HSE06 + SOC gives a Ga<sub>0.375</sub>In<sub>0.625</sub>As/Ga<sub>0.625</sub>In<sub>0.375</sub>As heterostructure grown on InP(001) a conduction band offset (Ga0.625In0.375As relative to Ga0.375In0.625As) of 0.079 eV, a valence band offset (Ga0.375In0.625As relative to Ga0.625In0.375As) of -0.013 eV, a calculated energy gap of Ga0.375In0.625As of 0.536 eV and a calculated energy gap of Ga0.625In0.375As of 0.602 eV.

r2SCAN+U gives BaNi2Cl6 (space group P-1) (remark: the magnetic order is undecided) a magnetic moment of 0.44 μ_B/atom.

GGA-PBEsol predicts that orthorhombic In<sub>4</sub>GaP<sub>4</sub>As (space group Imm2, No. 44) has a harmonic mean of the directional hole effective masses of 0.098 m_0.

r2SCAN meta-GGA gives a small electron polaron in tetragonal Ca<sub>4</sub>AsPO (space group I4mm, No. 107) (remark: no self-trapped carrier was found) a polaron binding energy of 0.00 eV.

r2SCAN meta-GGA predicts that TbNi4Si (space group Cmmm, no. 65) has a plasma frequency along the a axis of 3.9 eV, a plasma frequency along the b axis of 5.1 eV and an ω<sub>p</sub> (E ∥ c) of 4.3 eV.

r2SCAN meta-GGA gives orthorhombic La<sub>2</sub>Pd<sub>3</sub>Zn<sub>2</sub> (space group Cmcm, No. 63) a cell volume per atom of 21.0 Å^3/atom.

r2SCAN+rVV10 gives monoclinic CsMnTe<sub>2</sub> (space group C2/m, No. 12) an E above hull of 51 meV atom⁻¹, an atomisation energy per atom of 3.17 eV per atom, a ρ of 5.35 g/cm³ and a heat of formation with spin-orbit effects included of -0.855 eV per atom.

r2SCAN meta-GGA gives tetragonal Ag<sub>4</sub>Sb (space group I4/m, No. 87) a bare plasma frequency ω<sub>pl</sub> of 5.34 eV, a root mean square (RMS) electron velocity on the Fermi surface of 8.37 ×10⁵ m/s, an electrical resistivity times electron MFP of 15.8 ×10⁻¹⁶ Ω m², a minimum plasma frequency of 4.80 eV, a maximum plasma frequency of 5.59 eV and a ρλ product along the best axis of 14.9 ×10⁻¹⁶ Ω m².

r2SCAN + SOC gives electrons in La4N2Te2S (space group C2/m) (remark: The undoped crystal's own electrons and holes change the coefficient by 10 μV/K or more up to 10¹⁹ per cm³ at 900 K, and the second set's often at heavier doping and lower temperature too. Those values hang on the gap, and on giving electrons and holes the same relaxation time. r2SCAN usually makes a gap too narrow. HSE06 gives these bands a gap of 1.10 eV) a peak τ-scaled power factor σS²/τ at 300 K of 8.4 ×10¹⁰ W/(m K² s), a peak τ-scaled power factor σS²/τ at 600 K of 16 ×10¹⁰ W/(m K² s) and a peak τ-scaled power factor σS²/τ at 900 K of 22 ×10¹⁰ W/(m K² s).

r2SCAN meta-GGA gives tetragonal Rh<sub>2</sub>NbGa (space group P4/mmm, No. 123) a modulus of elasticity in shear of 104 GPa, a tensile modulus of 272 GPa, a ν of 0.30, a ρ of 10.5 g/cm³, a K of 230 GPa and a universal anisotropic index of 0.23.

r2SCAN+U predicts that monoclinic AgZnNi<sub>2</sub>F<sub>8</sub> (space group C2/m, No. 12) has a C46 of 0.0 GPa.

r2SCAN shifted to the HSE06 gap predicts that Ba2CeF8 (space group C2/m, no. 12) has a n (E ∥ b, λ = 589 nm) of 1.64, an index of refraction at 589 nm for light polarized 5° from the c-axis of 1.66 and a n(589 nm) nearly ⊥ bc of 1.67.

Experimentally, Mn2N (orthorhombic, Pbcn) has an ordered moment of 1.6 μB (for Mn, 120 K). GGA-PBEsol gives trigonal dimanganese nitride (space group P-31m, No. 162) an electronic DOS in a window of about ±0.4 eV centered on the Fermi energy of 0.944 states/eV per atom, a spin polarization near the Fermi level of 6.91 % and a largest local magnetic moment (spin contribution) of 1.672 μ_B.

HSE06 hybrid DFT gives C on Si's site next to interstitial Cr in diamond cubic Si (space group Fd-3m) (remark: shallow levels aren't counted) a most positive stable charge state of 1 e and a minimum stable defect charge q of 0 e.

r2SCAN meta-GGA gives orthorhombic La<sub>2</sub>Al<sub>3</sub>Sn<sub>3</sub> (space group Pmmm, No. 47) a density of states at the Fermi level with spin-orbit coupling of 0.56 per eV per atom.

r2SCAN + SOC predicts that conduction electrons in 6H-zinc sulfide has a S (900 K, doping 1e+18 cm⁻³) of -434 μV/K and a S (900 K, doping 1e+20 cm⁻³) of -85 μV/K.

AM05 predicts that Cs3KH4S2Se2 (space group P1) (remark: doubtful: it includes the strain energy of another functional's geometry) has a ΔE<sub>f</sub> of -0.86 eV per atom.

r2SCAN + SOC predicts that conduction electrons in thortveitite-type scandium pyrogermanate (space group C2/m, No. 12) has a S (900 K, doping 1e+18 cm⁻³) of -786 μV/K, a S (900 K, doping 1e+19 cm⁻³) of -587 μV/K, a S (900 K, doping 1e+20 cm⁻³) of -390 μV/K and a S (900 K, doping 1e+21 cm⁻³) of -202 μV/K.

r2SCAN+rVV10 predicts that the (231) face of tetragonal Sn<sub>4</sub>S<sub>5</sub> (space group I4/m, No. 87) has a surface formation energy of 0.27 J m-2.

r2SCAN meta-GGA predicts that brownmillerite Sr2In2O5 (space group Ima2) (+1% uniaxial strain along [001]) (remark: without LO-TO splitting) has a highest optical phonon frequency at Γ of 679 cm-1.

r2SCAN meta-GGA gives tetragonal Sc<sub>2</sub>RhIn (space group P4/mmm, No. 123) a DOS at the Fermi level of 0.62 per eV per atom.

r2SCAN+U predicts that tetragonal Rb<sub>2</sub>NpI<sub>2</sub>Cl<sub>4</sub> (space group I4/mmm, No. 139) has a modulus of the Np atomic spin moment with SO coupling of 2.75 μ_B.

HSE06 hybrid DFT gives orthorhombic K<sub>2</sub>CdGe (space group Cmcm, No. 63) (at 3 GPa) a calculated lowest direct bandgap of 0.623 eV.

r2SCAN meta-GGA predicts that amorphous Cu<sub>64</sub>Ti<sub>13</sub>P<sub>23</sub> (at.%) (remark: a learned potential made the glass; the alloy has partly unmixed; this method failed its lab check) has a κ<sub>tot</sub> at 600 K of 7.55 W/m-K.

r2SCAN meta-GGA gives La2RhRuO8 (space group P-1) an E above hull of 91 meV atom⁻¹, an atomisation energy per atom of 5.62 eV per atom and a ρ of 5.97 g/cm³.

r2SCAN+rVV10 gives triclinic BeSb<sub>2</sub>F<sub>12</sub> (space group P1, No. 1) a ΔE<sub>f</sub> of -2.66 eV per atom.

r2SCAN meta-GGA gives tetragonal Fe<sub>3</sub>Co<sub>5</sub> (space group I4mm, No. 107) a spectral position of the reflectivity minimum of 500 nm and a reflectance at the dip minimum of 51 %.

r2SCAN meta-GGA predicts that orthorhombic FeCoNi<sub>3</sub> (space group Cmcm, No. 63) has a C44 of 170 GPa, a C55 of 141 GPa and a C66 of 134 GPa.

HSE06 hybrid DFT gives tetragonal TaPd<sub>2</sub>Au (space group I4/mmm, No. 139) (on the lattice of TaPd2Cu) an electronic DOS in a window of about ±0.2 eV centered on the Fermi energy of 0.460 states/eV per atom, an average v<sub>F</sub> of 4.264 10⁵ m/s, a G<sub>H</sub> of 108.3 GPa, a polycrystalline Young's modulus (Hill) of 292.4 GPa, an elastic modulus C<sub>11</sub> of 399.5 GPa and an elastic modulus C<sub>12</sub> of 295.7 GPa.

r2SCAN+rVV10 and r2SCAN gives KSbP2Se6 (space group P21) (remark: signs depend on the cell's orientation) a d34 coefficient of -1.6 pC/N and a d36 coefficient of -7.2 pC/N.

r2SCAN+rVV10 predicts that NiCuZnAl (space group F-43m) (on the lattice of PdCuZnAl) has an electronic DOS in a window of about ±0.2 eV centered on the Fermi energy of 0.346 states/eV per atom, an average v<sub>F</sub> of 9.134 10⁵ m/s and a largest local magnetic moment (spin contribution) of 0.000 μ_B.

r2SCAN meta-GGA predicts that tetragonal MgHfAgIn (space group P4mm, No. 99) has an average Bader volume of Mg of 6.7 Å³, an average Bader volume of Hf of 17.7 Å³, an average Bader volume of Ag of 26.8 Å³ and an average Bader volume of In of 29.4 Å³.